Simulation summary

| Compound | Theory | Cell volume (Z = 4) [Å³] |
|---|---|---|
| α-ThSi2-type lanthanum disilicide | r2SCAN meta-GGA | 261.6 |